strontium magnesium fluoride SrMgF₄ (#36), Li-on-Mg substitution by DD-RSH-CAM (remark: further charges may be stable) -> ε(1-/0) − E_v 4.07 eV, E_c − ε(1-/0) 9.31 eV
rutile SnO2 (P42/mnm), Nb on Sn's site next to a vacancy of O by DFT-r2SCAN (remark: at or just beyond a band edge in HSE06) -> ε(0/1+) − E_v 2.36 eV
Cu2ScInO4 (P-3m1), interstitial H by r2SCAN with HSE06 band edges -> ε(0/1+) − E_v 1.14 eV, E_c − ε(0/1+) 0.97 eV
Y3CuGeS7 (P63), F on S's site, site 6c at 0.1 0.26 0.55 by r2SCAN with HSE06 band edges (remark: further charges may be stable) -> ε(1-/1+) − E_v 2.25 eV, E_c − ε(1-/1+) 0.61 eV